{"formula": "Mo2WSe2Te4", "sg": "#187", "xc": "DFT-r2SCAN", "theoretical lowest direct bandgap [eV]": 0.618}
{"formula": "Au2KCs3AsP", "sg": "#6", "xc": "DFT-HSE06", "theoretical lowest direct bandgap [eV]": 1.467}